Simulation summary

Task: estimate the r2SCAN result for TaNb2Pt3 (Pmma).
Answer: Ta-5d N(EF) per eV per Ta atom 0.57, Nb-4d N(EF) per eV per Nb atom 0.52 and Pt-5d N(EF) per eV per Pt atom 0.27

Q: What does r2SCAN give for Fe2VSi (Fm-3m)?
A: The mean on-site interatomic force constant (IFC) for Fe is 190 N/m, the mean on-site interatomic force constant (IFC) for V is 210 N/m and the mean on-site interatomic force constant (IFC) for Si is 185 N/m.

Q: What does r2SCAN give for VPd12Te3 (P4/mmm)?
A: The avg. Bader charge (V) is 1.30 e, the avg. Bader charge (Pd) is -0.18 e and the avg. Bader charge (Te) is 0.27 e.

Task: estimate the r2SCAN with HSE06 band edges result for Be on the B site (Be_B) in calcite-type indium borate (remark: further charges may be stable).
Answer: ZPL energy for electron capture by the 0 charge state 3.07 eV, reorganization energy for electron capture by the q = 0 defect 1.12 eV, average phonon energy ⟨ħω⟩ for electron trapping at a defect of charge 0 70 meV, lower limit on the Huang–Rhys factor for electron capture by a center of charge 0 16.0, classical barrier for nonradiative electron capture in the 0 charge state 0.85 eV and peak emission energy Eem for electron capture at charge 0 (if radiative) 1.95 eV

Q: What does r2SCAN+U and HSE06 give for Ga2V4O9 (C2/c)?
A: The frequency of the strongest IR mode is 454 cm-1, the integrated molar absorption coefficient of the strongest IR band is 2099 km/mol, the total integrated IR intensity is 14668 km/mol and the highest LO frequency of the IR-active modes is 742 cm-1.

Q: What does r2SCAN+rVV10 give for Pa2PuS6 (C2/m)?
A: The per-atom electron population of the occupied Pa(6d) states is 2.5, the per-atom electron population of the occupied Pa(5f) states is 1.7, the band center ε_5f − EF of occupied Pa states is -2.06 eV, the per-atom electron population of the occupied Pu(6d) states is 1.9, the per-atom electron population of the occupied Pu(5f) states is 5.3 and the band center ε_5f − EF of occupied Pu states is -1.09 eV.

Q: What does r2SCAN with HSE06 band edges give for N on Si's site in BaSi7N10 (Pc) (site 2a at 0.42 0.03 0.34) (remark: further charges may be stable)?
A: The charge-state transition level (+/−) referenced to the VBM is 1.45 eV, the charge-state transition level (+/−) under the CBM is 3.82 eV, the charge-state transition level (−/2−) referenced to the VBM is 3.31 eV, the charge-state transition level (−/2−) under the CBM is 1.97 eV, the charge-state transition level (2−/3−) referenced to the VBM is 3.77 eV and the charge-state transition level (2−/3−) under the CBM is 1.50 eV.

Q: What does r2SCAN give for Zr8Ga2C3N3 (P-3m1)?
A: The bare plasma frequency ωpl is 2.75 eV, the vF,rms is 4.53 ×10⁵ m/s, the ρ0 × λ is 30.4 ×10⁻¹⁶ Ω m², the ωp,min is 1.87 eV, the maximum plasma frequency is 3.10 eV and the product of resistivity and electron mean free path along the most favourable axis is 24.5 ×10⁻¹⁶ Ω m².

Q: What does r2SCAN give for Hf2ON2 (I4/mmm)?
A: The linear strain along a (%) per 1% increase in volume is 0.38 and the percentage change in lattice constant c for a volume change of 1% is 0.24.

Task: estimate the r2SCAN+U result for CaMnRuO6 (P312) (remark: without LO-TO splitting).
Answer: ω_max(Γ) 706 cm-1

Task: estimate the r2SCAN+rVV10 result for amorphous Ge27Se73 (remark: a learned potential made the glass).
Answer: mean Born effective charge (BEC) on germanium atoms 2.37 e and mean Born effective charge (BEC) on selenium atoms -0.88 e

Q: What does r2SCAN give for Co2Ag3Ir3 (Amm2) (on the lattice of Co2Ag3Cu3)?
A: The net magnetization is 0.71 μ_B/atom.